Simulation summary

We ran r2SCAN on Sc4HfN5 (space group Immm) and found that its unit cell volume is 227.8 Å³, its number of atoms in the cell is 20 and its volume per atom is 11.39 Å³.
We ran r2SCAN+rVV10 on NdAsO4 (space group I4_1/amd) and found that its unit cell volume (24 atoms) is 340.6 Å³.